r2SCAN meta-GGA run on Sr2CrPaS6 (P21/c) finished: unit cell volume = 467.2 Å³, number of atoms in the cell = 20, volume per atom = 23.36 Å³